DFT results

1. wurtzite zinc sulfide (P6$_3$mc), at a pressure of 10 GPa: GGA-PBEsol (remark: doubtful) linear thermal expansivity along c at room temperature 0.999 ppm/K [lab value: ZnS (wurtzite 2H, P63mc) at ambient pressure: linear thermal expansion coefficient = 6.2 10⁻⁶/K (298 K, average coefficient)]